formula & symmetry & method & result \\
\hline
PbCP2H5I3 & No. 38 & PBE & volume of the conventional unit cell (24 atoms) 621.9 Å³ \\
Sn2GeSi & P3m1 & PET-OMAD-S (machine-learned potential) & volume of the conventional unit cell 110.2 Å³; number of formula units Z 1 \\
strontium chromium oxide (Sr3CrO5) & No. 108 & r2SCAN+U & volume of the conventional unit cell (Z = 4) 532.8 Å³ \\
Bi2InNbO7 & Pmna & HSE06 & volume of the conventional unit cell 611.2 Å³; number of formula units Z 4; volume per atom 13.89 Å³ \\